First-principles data

Ni20P6Sc3 (Fm-3m, cubic) was studied in r2SCAN, where its average Bader charge of Sc equals 1.63 e, its average Bader charge of Ni equals -0.10 e and its average Bader charge of P equals -0.48 e.
Within r2SCAN with HSE06 band edges, V_Ta in Ca4O9Ta2 (P21/c, monoclinic) (4e (0.17, 0.51, 0.34)) is found to have an unpaired-electron count n_unp at a net charge of -5 of 0.00.
Within GW (G0W0 from r2SCAN), Pb3SeSn2Te4 (R-3m, rhombohedral) is found to have a computed Eg (direct) of 0.645 eV.
Within r2SCAN+rVV10, C22H18CuEr2N2O18 (P-1, triclinic) is found to have a N-site Vzz of -5.85 ×10²¹ V/m², an asymmetry parameter η of the N EFG tensor of 0.10, a N quadrupolar coupling magnitude of 2.89 MHz, a highest N NQR frequency of 2.24 MHz, a Cu-site Vzz of -8.71 ×10²¹ V/m² and an asymmetry parameter η of the Cu EFG tensor of 0.50.
C7HClKNO4 (P21/c, monoclinic) was studied in r2SCAN with spin–orbit coupling, where its spin-splitting energy ΔE (VB) equals 0.00 meV, its valence-band linear Rashba/Dresselhaus spin-splitting coefficient equals 0.00 eV Å, its conduction-band spin splitting Δc equals 0.00 meV and its SOC-induced spin-splitting parameter α (conduction band) equals 0.00 eV Å.
Within r2SCAN, GaIr2Zn2 (P4/mbm, tetragonal) is found to have a computed band gap with SOC of 0.00 eV.
Within r2SCAN, V_Li^{×} in Ca3LiO6Os (R-3c, rhombohedral) (Li-rich limit) is found to have a formation energy of the unrelaxed defect of 3.63 eV.
CaPo (Fm-3m) (at 600 K) was studied in r2SCAN+rVV10, where its phononic part of the thermal conductivity equals 4.0 W/mK, its lattice thermal conductivity κ_pure of isotopically pure material equals 4.0 W/mK, its lattice thermal conductivity at a grain size of 100 nm equals 2.7 W/mK, its lattice component of thermal diffusivity equals 3.4 mm²/s, its constant-volume heat capacity equals 1.20 MJ/(m³ K) and its heat-capacity-weighted anharmonic phonon linewidth as a percentage of frequency equals 4.5.
Within r2SCAN, CuS3ScSr (Cmcm, orthorhombic) (temp. 300 K) is found to have a third- to second-order force ratio F3/F2 in percent at classical thermal displacements of 21, a four-phonon percentage of the total scattering rate of heat-carrying phonons of 11 and a percentage of lattice thermal conductivity from wave-like tunnelling of 7.
Ba2O6TaTl (I4/m, tetragonal) was studied in r2SCAN, where its E_above_hull equals 0.0 meV/atom, its E_coh per atom equals 5.79 eV atom⁻¹, its density ρ equals 8.40 g/cm3 and its SOC-corrected formation energy equals -2.666 eV atom⁻¹.
Holes in B1 caesium bromide was studied in r2SCAN with spin–orbit coupling, where its S at carrier concentration 1e+18 cm⁻³ and T = 300 K equals 760 μV/K, its S at carrier concentration 1e+19 cm⁻³ and T = 300 K equals 562 μV/K, its S at carrier concentration 1e+20 cm⁻³ and T = 300 K equals 364 μV/K and its S at carrier concentration 1e+21 cm⁻³ and T = 300 K equals 170 μV/K.
HfNb2Si2 (P4/mbm, tetragonal) was studied in r2SCAN, where its worst-axis ρ0λ equals 40.5 ×10⁻¹⁶ Ω m².
C7H6ClNO4S (P-1, triclinic) (uniaxial [001] strain of -1.5%) was studied in r2SCAN+D3(BJ), where its tension-positive uniaxial stress equals -0.188 GPa.
Within HSE06, Tm on Ca's site in CaMgGe (Pnma) (remark: further charges may be stable; 4f levels left out) is found to have a charge-state transition level (0/+1) referenced to the VBM of 0.28 eV and a donor ionization energy (0/+1) of 0.01 eV.
trihafnium tetranitride (C2/m, monoclinic) (temp. 600 K) was studied in r2SCAN, where its intragranular κ_lat along the a axis (grain size 100 nm) equals 3.5 W/mK, its b-axis lattice thermal conductivity of a single 100 nm grain equals 6.4 W/mK and its lattice thermal conductivity along the c axis within a single 100 nm grain equals 4.0 W/mK.
Within r2SCAN+rVV10, actinium(III) bromide (P63/m, hexagonal) (temp. 600 K) is found to have a phononic part of the thermal conductivity of 0.87 W/mK, a lattice thermal conductivity κ_pure of isotopically pure material of 0.87 W/mK, a lattice thermal conductivity at a grain size of 100 nm of 0.75 W/mK, a lattice component of thermal diffusivity of 0.70 mm²/s, a constant-volume heat capacity of 1.24 MJ/(m³ K) and a heat-capacity-weighted anharmonic phonon linewidth as a percentage of frequency of 4.2.